{"compound": "RhNi4Y2Ge3", "space_group": "P-4m2", "method": "DFT (r2SCAN)", "cell volume per atom [Å³/atom]": 15.7}
{"compound": "Mg7SiN6", "space_group": "Ibam", "system": "evaluated at temperature T = 600 K", "method": "DFT (r2SCAN)", "lattice contribution to the thermal conductivity parallel to a [W m⁻¹ K⁻¹]": 4.6, "κ_lat (b axis) [W m⁻¹ K⁻¹]": 4.5, "lattice thermal conductivity κl in the c direction [W m⁻¹ K⁻¹]": 3.9}